Within r2SCAN+rVV10, RbLaHf2O6 (space group Pmc21, #26) is found to have a net moment per formula unit of 0.00 μB.
Ti3Zn2Cd (space group Cmmm, #65) was studied in HSE06 (remark: another spin order may be lower), where its net moment per formula unit equals 3.17 μB.
SrMnB3O7 (space group Cmme, #67) was studied in PBE+U (remark: another spin order may be lower), where its net moment per formula unit equals 4.00 μB.
Mn4Co5Pd (space group P4/mmm) was studied in r2SCAN (remark: another spin order may be lower), where its net moment per formula unit equals 20.01 μB.
TmSb (space group Fm-3m, #225) was studied in PBE (remark: other calculations of this phase find no net moment), where its net moment per formula unit equals 1.53 μB.
HgAl2O4 (space group I-4, #82) was studied in PBE, where its net moment per formula unit equals 0.00 μB.
HfCo2Ga (space group Fm-3m) was studied in TPSS (remark: other calculations of this phase find no net moment), where its net moment per formula unit equals 1.00 μB.
FeB3 (space group P-6m2, #187) was studied in r2SCAN, where its net moment per formula unit equals 1.47 μB.